crystal  symmetry  experiment  method  remark  result
monoclinic wolframite-type WCuO4  -  -  r²SCAN  -  C_v(50 K) 16.8 J/(mol K); C_v(100 K) 45.6 J/(mol K); C_v(200 K) 87.6 J/(mol K); C_v(298 K) 111.0 J/(mol K); C_v(600 K) 136.8 J/(mol K); C_v(1000 K) 144.6 J/(mol K)
GaNiPt  P-1  -  PBEsol+DMFT  -  Sommerfeld coefficient 3.954 mJ/(mol K²)
Ga2CaBaSi2  P63/mmc  -  r²SCAN  -  energy above the convex hull 1 meV/atom; cohesive energy per atom 3.73 eV atom⁻¹; DOS at E_F 0.47 per eV per atom; band value of the electronic specific heat coefficient 6.60 mJ/(mol K²); density ρ 4.31 g/cc
Cu3NiBa2Si2  P3m1  -  r²SCAN  -  energy above the convex hull 17 meV/atom; cohesive energy per atom 4.05 eV atom⁻¹; DOS at E_F 0.39 per eV per atom; band value of the electronic specific heat coefficient 7.36 mJ/(mol K²); density ρ 5.78 g/cc
Ac3NaS4  Pm-3m  -  r²SCAN+rVV10  -  energy above the convex hull 0.0 meV/atom; cohesive energy per atom 5.35 eV atom⁻¹; DOS at E_F 0.25 per eV per atom; band value of the electronic specific heat coefficient 4.64 mJ/(mol K²); density ρ 6.30 g/cc; SOC-corrected formation energy -2.225 eV atom⁻¹
AlGaTe2  P-6m2  -  first-order quasi-harmonic phonons in HSE06+D3 (with r²SCAN's k-mesh correction)  relaxed again to a c axis 11% shorter than its try's  HSE06 direction-averaged linear CTE at room temperature 8.1 ppm/K; thermodynamic Grüneisen parameter at room temperature calculated with the HSE06 hybrid functional 0.53; specific heat at constant pressure at room temperature calculated with HSE06 93.6 J/(mol K); thermal pressure coefficient γ_V at room temperature calculated with HSE06 0.71 MPa/K
Sn3AgLa5  P63/mcm  -  r²SCAN  -  energy above the convex hull 17 meV/atom; cohesive energy per atom 4.36 eV atom⁻¹; DOS at E_F 0.51 per eV per atom; band value of the electronic specific heat coefficient 10.80 mJ/(mol K²); density ρ 6.71 g/cc; SOC-corrected formation energy -0.769 eV atom⁻¹
FePSe4  C2/m  -  PBEsol+DMFT  -  Sommerfeld coefficient 48.000 mJ/(mol K²)
Sn2CuMg3Y3  P-62m  -  r²SCAN  -  energy above the convex hull 0.0 meV/atom; cohesive energy per atom 3.68 eV atom⁻¹; DOS at E_F 0.30 per eV per atom; band value of the electronic specific heat coefficient 6.39 mJ/(mol K²); density ρ 4.97 g/cc; SOC-corrected formation energy -0.576 eV atom⁻¹
Pt2RuNb  P4/mmm  -  r²SCAN  -  energy above the convex hull 18 meV/atom; cohesive energy per atom 6.60 eV atom⁻¹; DOS at E_F 0.67 per eV per atom; band value of the electronic specific heat coefficient 6.28 mJ/(mol K²); density ρ 16.02 g/cc; SOC-corrected formation energy -0.577 eV atom⁻¹
Cr2PtTe6  P-31m  -  r²SCAN+rVV10  -  energy above the convex hull 26 meV/atom; cohesive energy per atom 3.55 eV atom⁻¹; DOS at E_F 0.44 per eV per atom; band value of the electronic specific heat coefficient 9.45 mJ/(mol K²); density ρ 7.54 g/cc; SOC-corrected formation energy -0.368 eV atom⁻¹
Fe2NiSe4  C2/m  -  r²SCAN  -  energy above the convex hull 100 meV/atom; cohesive energy per atom 3.74 eV atom⁻¹; DOS at E_F 0.36 per eV per atom; band value of the electronic specific heat coefficient 5.95 mJ/(mol K²); density ρ 6.32 g/cc
Pu2MgKCl8  P2/m  -  r²SCAN+rVV10  -  energy above the convex hull 91 meV/atom; cohesive energy per atom 4.05 eV atom⁻¹; DOS at E_F 0.44 per eV per atom; band value of the electronic specific heat coefficient 12.4 mJ/(mol K²); density ρ 4.06 g/cc; SOC-corrected formation energy -2.286 eV atom⁻¹
Zn  R-3m  Zn (P63/mmc): Sommerfeld coefficient = 0.64 mJ/(mol K²) (low-temperature specific heat); Zn (hcp, P63/mmc): cohesive energy = 1.35 eV per atom, density = 7.14 g/cm³ (293 K)  r²SCAN  -  energy above the convex hull 7 meV/atom; cohesive energy per atom 1.46 eV atom⁻¹; DOS at E_F 0.19 per eV per atom; band value of the electronic specific heat coefficient 0.44 mJ/(mol K²); density ρ 7.44 g/cc
InBaO  Pmma  -  a learned potential, harmonic, at constant volume, without any electrons' part, on a structure that the potential relaxed and DFT didn't  -  constant-volume heat capacity C_V at 298 K (MLIP, harmonic approximation) 71.4 J/(mol K)
HfTi2Ni  P4/mmm  -  r²SCAN  -  energy above the convex hull 101 meV/atom; cohesive energy per atom 5.24 eV atom⁻¹; DOS at E_F 0.95 per eV per atom; band value of the electronic specific heat coefficient 8.92 mJ/(mol K²); density ρ 8.46 g/cc; SOC-corrected formation energy -0.154 eV atom⁻¹